DFT results

- Ga2InSb3 (I-4m2), at 3 GPa: r²SCAN V/N 29 Å3/atom
- orthorhombic SiP2 (Pnma): r2SCAN+rVV10 in-plane electron mass 0.28 m_0, conduction-band density-of-states effective mass 1.9 m_0, conduction-band effective DOS at 300 K 6.8e+19 cm⁻³, energy offset of the second conduction band from the first 0.00 eV, m_h 1.1 m_0, in-plane m_h* 0.95 m_0